{"compound": "beta-CuPd", "method": "DFT (PBE)", "unit cell volume (2 atoms) [Å³]": 27.41}
{"compound": "NiTi2", "space_group": "P-3m1", "method": "DFT (PBEsol)", "unit cell volume [Å³]": 43.21, "number of atoms in the cell": 3, "volume per atom [Å³]": 14.40}
{"compound": "beta-Sn", "space_group": "I4_1/amd", "method": "DFT (PBE)", "volume of the conventional unit cell (4 atoms) [Å³]": 113.6, "volume per atom [Å³]": 28.40}
{"compound": "HfGeAs", "space_group": "P4/nmm", "method": "DFT (r2SCAN)", "unit cell volume (Z = 2) [Å³]": 110.7}
{"compound": "B2 YCu", "method": "r2SCAN+rVV10", "unit cell volume [Å³]": 40.98, "number of atoms in the cell": 2, "volume per atom [Å³]": 20.49}
{"compound": "MoTa2Nb4", "space_group": "C2/m", "method": "DFT (PBEsol)", "unit cell volume [Å³]": 240.4, "number of atoms in the cell": 14}
{"compound": "Sc3Rh2", "space_group": "P-3m1", "method": "DFT (r2SCAN)", "unit cell volume [Å³]": 97.40, "number of formula units Z": 1}
{"compound": "LiBaF3", "space_group": "Pm-3m", "method": "DFT (PBE)", "volume of the unit cell [Å³]": 65.45, "number of atoms in the cell": 5}
{"compound": "Ga4N3P", "space_group": "P3m1", "method": "DFT (PBEsol)", "unit cell volume [Å³]": 106.2, "number of formula units Z": 1}
{"compound": "In5Ga3As8", "space_group": "R3m", "method": "DFT (r2SCAN)", "unit-cell volume (hexagonal axes, 48 atoms) [Å³]": 1265}
{"compound": "BaFeRhP2", "space_group": "I-4m2", "method": "MS1", "unit cell volume (Z = 2) [Å³]": 188.7}
{"compound": "NbRu", "space_group": "Cmmm", "method": "TM", "unit cell volume [Å³]": 125.3, "number of formula units Z": 4}
{"compound": "Ba3RhAs3", "space_group": "P6_3", "method": "DFT (r2SCAN)", "cell volume [Å³]": 504.4, "number of formula units Z": 2}
{"compound": "L12 PtFe3", "space_group": "Pm-3m", "method": "DFT (r2SCAN)", "conventional cell volume (4 atoms) [Å³]": 52.44}
{"compound": "LiScAgGa", "space_group": "I-4m2", "method": "MACE-MPA-0 (machine-learned potential)", "volume of the unit cell [Å³]": 134.4, "number of atoms in the cell": 8}
{"compound": "Sb3Te4", "space_group": "R-3m", "method": "r2SCAN+D4", "unit cell volume (hexagonal axes, Z = 3) [Å³]": 676.8, "volume per atom [Å³]": 32.23}
{"compound": "AlB2-type WB2", "space_group": "P6/mmm", "method": "r2SCAN+rVV10", "volume of the conventional unit cell [Å³]": 26.12, "number of formula units Z": 1}
{"compound": "NbMo3N4", "space_group": "P2/m", "method": "PET-MAD-S 1.6 (machine-learned potential)", "unit cell volume [Å³]": 81.68, "number of atoms in the cell": 8}
{"compound": "Fe5S6", "space_group": "P-31c", "method": "DFT (r2SCAN)", "unit cell volume [Å³]": 288.0, "number of atoms in the cell": 22}
{"compound": "TiZrSn2P2", "space_group": "P4mm", "method": "hybrid DFT (HSE06)", "volume of the unit cell [Å³]": 118.3, "number of atoms in the cell": 6}
{"compound": "HfZr2TiN2", "space_group": "Amm2", "method": "r2SCAN+SOC", "unit cell volume [Å³]": 179.7, "number of formula units Z": 2}
{"compound": "MgAs2", "space_group": "I4_122", "method": "PET-OMAD-S (machine-learned potential)", "unit-cell volume (12 atoms) [Å³]": 283.8}
{"compound": "Ge4SSeTe2", "space_group": "R3m", "method": "HISS", "volume of the unit cell (hexagonal axes) [Å³]": 600.5, "number of atoms in the cell": 24}
{"compound": "TlC2O2", "space_group": "P-1", "method": "r2SCAN+rVV10", "volume of the unit cell [Å³]": 151.0, "number of atoms in the cell": 10, "volume per atom [Å³]": 15.10}
{"compound": "Ti2CO", "space_group": "R3m", "method": "HSE12", "volume of the conventional unit cell (hexagonal axes) [Å³]": 118.1, "number of formula units Z": 3, "volume per atom [Å³]": 9.841}
{"compound": "GaInN2", "space_group": "R-3m", "method": "DFT (PBE)", "unit cell volume (hexagonal axes, 12 atoms) [Å³]": 138.3}
{"compound": "WSSe", "space_group": "R3m", "method": "DFT (LDA)", "cell volume (hexagonal axes) [Å³]": 163.3, "number of formula units Z": 3}
{"compound": "Ca4MnHgO6", "space_group": "C2/m", "method": "MACE-MPA-0 (machine-learned potential)", "unit-cell volume [Å³]": 331.0, "number of atoms in the cell": 24, "volume per atom [Å³]": 13.79}
{"compound": "Mg2VPt3Sb3", "space_group": "Cc", "method": "DFT (r2SCAN)", "cell volume [Å³]": 723.2, "number of atoms in the cell": 36}
{"compound": "Nb2Re3", "space_group": "C2/m", "method": "mBEEF", "unit cell volume [Å³]": 153.5, "number of formula units Z": 2, "volume per atom [Å³]": 15.35}
{"compound": "CsB3S5", "space_group": "P2_12_12_1", "method": "DFT (r2SCAN)", "unit cell volume [Å³]": 866.2, "number of atoms in the cell": 36, "volume per atom [Å³]": 24.06}
{"compound": "WRu3", "space_group": "I4/mmm", "method": "DFT (r2SCAN)", "unit cell volume [Å³]": 225.4, "number of atoms in the cell": 16}